{"formula": "rocksalt potassium chloride", "sg": "Fm-3m", "xc": "r2SCAN", "shear modulus (isotropic average) [GPa]": 10.4, "isotropic Young's modulus [GPa]": 26.6, "ν_iso": 0.271, "elastic stiffness coefficient c11 [GPa]": 46.3, "elastic stiffness coefficient c12 [GPa]": 5.8, "elastic stiffness coefficient c13 [GPa]": 5.8, "measured": "shear modulus 9.4 GPa (sylvite, isotropic polycrystal average), Young's modulus 24 GPa (single crystal, 298 K, forged), Poisson's ratio 0.278 (rock salt, 295 K, Hill average from single-crystal elastic constants, ultrasonic pulse), C11 40 GPa (NaCl type, single crystal), C12 6.6 GPa (rocksalt)"}